Simulation summary

At the r2SCAN+rVV10 level, the Ta₅B₆(010) (Cmmm)/Cu(111) (Fm3̄m) interface, fit 4 shows a shortest interfacial contact distance of 2.02 angstrom.